Computed values

| crystal | symmetry | case | theory | remark | result |
|---|---|---|---|---|---|
| Hf3Ir2Au3 | P-62m, #189 | - | HSE12s | doubtful | density of states N(E) averaged over approximately EF ± 0.4 eV 0.376 states/eV per atom |
| SrPdBN | P4/nmm, #129 | - | r2SCAN meta-GGA | - | principal EFG component Vzz at the Sr site -0.51 ×10²¹ V/m²; quadrupole asymmetry parameter for strontium 0.00; magnitude of e²qQ/h at the Sr site 3.78 MHz; highest Sr NQR frequency 0.630 MHz; principal EFG component Vzz at the B site -2.79 ×10²¹ V/m²; quadrupole asymmetry parameter for boron 0.00 |
| Rb2KAs2Cl9 | P321, #150 | - | HSE06 hybrid DFT | - | calculated Eg^dir 3.12 eV; calculated band gap in the presence of spin-orbit coupling 3.09 eV |
| ZrSe | Pnma, #62 | - | r2SCAN meta-GGA | - | Zr 4d PDOS per atom integrated over occupied states 3.2; zirconium 4d band centre (filled states only, Fermi level at zero) -2.77 eV; Se 4p PDOS per atom integrated over occupied states 4.5; selenium 4p band centre (filled states only, Fermi level at zero) -4.94 eV |
| MgCoTeO6 | P312, #149 | - | r2SCAN+U | - | mean Co spin moment together with the spin it induces in its surroundings 1 μ_B |
| La4Se5S | P-1 | - | r2SCAN meta-GGA | - | vt (polycrystal) 1.975 km s⁻¹; Debye temperature from elastic wave velocities 202.6 K |
| Na2CuHgF8 | P-1, #2 | - | HSE06 hybrid DFT | - | calculated bandgap 2.3 eV |
| MnThTe3 | Cmcm, #63 | - | HSE06 hybrid DFT | - | calculated Eg^dir 1.05 eV |
| SiSBr2 | C2/c, #15 | (010) slab | r2SCAN meta-GGA | - | surface energy σ 0.0 J/m² |
| tetragonal YOF | - | - | r2SCAN meta-GGA | - | sum of the 0 K compliance matrix elements S11 and S12 3.15 1/TPa; s13(0 K) -0.77 1/TPa; s33(0 K) 4.36 1/TPa |
| Mo3RuFe8 | P3m1, #156 | neutral v_Mo defect (next to 12 Fe, 1 Mo and 3 Ru), 36-atom cell, from the pure elements | r2SCAN meta-GGA | - | energy of formation 3.1 eV |
| Cd4ZnS5 | R3m, #160 | S_i defect, in the growth that favours it most | r2SCAN with HSE06 band edges | - | formation energy at the VBM for charge state +2 0.35 eV; formation energy at the VBM for charge state +1 0.45 eV; formation energy at the VBM for charge state 0 1.04 eV; formation energy at the VBM for charge state -1 3.84 eV; formation energy at the VBM for charge state -2 5.75 eV |
| Pb5MgTi2Nb2O15 | Cm, #8 | - | r2SCAN meta-GGA | - | mean Bader charge on lead atoms 1.43 e; mean Bader charge on magnesium atoms 1.77 e; mean Bader charge on titanium atoms 2.31 e; mean Bader charge on niobium atoms 2.81 e; mean Bader charge on oxygen atoms -1.28 e |
| Y5HfIr6 | Cmmm, #65 | - | r2SCAN meta-GGA | - | heat of formation -0.9 eV atom⁻¹ |
| Li6UO6 | R-3m, #166 | at 600 K | r2SCAN meta-GGA | - | phonon frequency at which cumulative κ_lat reaches 50% of the total 66 cm⁻¹; phonon frequency at which cumulative κ_lat reaches 90% of the total 216 cm⁻¹ |
| Tl3ZnCl5 | I4/mcm, #140 | (101) slab | r2SCAN+rVV10 | - | surface ionization potential 6.8 eV |
| Fe5Cu | Cmmm, #65 | - | r2SCAN meta-GGA | - | copper site moment 0.12 μ_B |
| YAg2BiSe4 | P2/m, #10 | - | r2SCAN meta-GGA | - | rigidity modulus 19.0 GPa; Young modulus 51.7 GPa; Poisson's ratio 0.36; ρ 7.02 g/cm^3; B 60.2 GPa; Ranganathan–Ostoja-Starzewski anisotropy index 0.79 |
| clinopyroxene CaMnSi2O6 | - | (110) slab | r2SCAN meta-GGA | - | surface energy σ 0.8 J/m² |
| Rb2NaLiCa4I12 | C2/m, #12 | - | r2SCAN+rVV10 | - | ρ 3.71 g/cm^3; atomization energy per atom 3.26 eV atom⁻¹ |
| Ag2MgSiO4 | C2/m, #12 | - | RPA@r2SCAN | - | heat of formation -1.9 eV atom⁻¹ |
| Y2S2BrI | Pmm2, #25 | - | HSE06+D3(BJ) | - | lowest zone-center optical phonon frequency (negative if imaginary) 41.39 cm⁻¹ |
| monolayer SnS on HfN(100) | - | - | r2SCAN+rVV10 | the sheet didn't stay whole | unrelaxed work of separation W_sep 2.071 J/m²; height of the monolayer above the substrate surface 2.955 Å; contact work function 2.292 eV; VL shift on addition of the two-dimensional layer 1.611 eV |
| triclinic RuP4 | - | Ge_P defect, site 2i at 0.21 0.7 0.88 | r2SCAN with HSE06 band edges | - | (-1/0) CTL above the VBM 0.18 eV; (-1/0) CTL below the CBM 1.75 eV |
| Sr5Ag2In | I4/mcm, #140 | - | r2SCAN meta-GGA | - | plasma frequency ωp 2.21 eV; root-mean-square Fermi velocity 3.33 ×10⁵ m/s; ρ0 × λ 36.0 ×10⁻¹⁶ Ω m²; ωp,min 2.16 eV; ħω_p (max) 2.23 eV; ρ0λ along the best axis 34.6 ×10⁻¹⁶ Ω m² |
| Li3BiZn2O6 | C2/m, #12 | - | r2SCAN meta-GGA | - | hull distance 18 meV atom⁻¹; atomization energy per atom 3.89 eV atom⁻¹; ρ 6.29 g/cm^3; ΔEf with SOC -1.606 eV atom⁻¹ |
| Rb2PbZnF6 | Fm-3m | - | vdW-DF | - | harmonic average of the effective mass of holes over crystal directions 0.989 m₀; elastic stiffness constant C11 90.41 GPa; elastic stiffness constant C12 31.31 GPa; elastic stiffness constant C44 0.06 GPa |
| BaMn2In2 | I4/mmm | - | PBEsol+DMFT | - | largest long-lived d-shell local moment in the paramagnetic state 3.743 μ_B; maximum equal-time d-shell moment 3.838 μ_B |
| ZrPt2Se6 | P-3m1 | - | HSE06+D3(BJ) | - | calculated bandgap 0.0 eV |
| Au2Rh2Ge2Se7S | Cm, #8 | - | MACE-MPA-0 (machine-learned potential) | - | heat of formation -0.3 eV atom⁻¹ |
| HfTiSe2Te2 | P2/m, #10 | - | rVV10 | - | lowest zone-center optical phonon frequency (negative if imaginary) -91.74 cm⁻¹ |
| Lu3Si5/InGaAs2(001) contact | - | - | r2SCAN with HSE06 band edges | this method failed a lab check: a barrier's change between two contacts on one III–V crystal; this method failed a lab check: a barrier's change between two nitrides or other such compounds on Si or Ge | Schottky barrier height for electrons -0.17 eV; Schottky barrier height for holes 0.69 eV |